DFT results

r²SCAN+U predicts that AgMgMnCl6 (P-31c) has a formation energy of -1.41 eV/atom.